Calculated properties

Compound, Space group, System, Functional, Remark, Result
Mg2GeSiN4, Pmn21, "Si-site P, in the growth that favours it most", r²SCAN with HSE06 band edges, -, formation energy with Fermi level at valence band top (charge +1) -1.45 eV; formation energy with Fermi level at valence band top (charge -1) 5.51 eV
Cr3Ge contact on 6H-SiC(000-1), -, -, r²SCAN with HSE06 band edges, this method failed its lab check, electron barrier 1.60 eV; hole barrier 1.30 eV
TiAgAl3, R3m, "neutral Al monovacancy (next to 3 Ag and 9 Al), 35-atom cell", r²SCAN, -, density of states within about 0.4 eV of the Fermi level 0.570 states/eV per atom
Zr4Ni3Rh, Pmm2, -, "r²SCAN, from the Fermi surface", -, mean plasma frequency 3.35 eV
Nb3VSn2C2, P3m1, "(10-11) surface, ending in Nb over C", r²SCAN, -, work function 3.59 eV
Bi3Pd3O11, Pn-3, (111) slab, r²SCAN, -, surface energy 1.28 J/m2
IrN2, P21/c, "B substituting for N (site 1 of 2), 1 in 24", PET-MAD-S 1.6 (machine-learned potential), -, substitution energy -0.40 eV
Zn3V2O8, P21/c, -, r²SCAN, -, depth of the self-trapped hole's level 1.65 eV; hole self-trapping energy 0.52 eV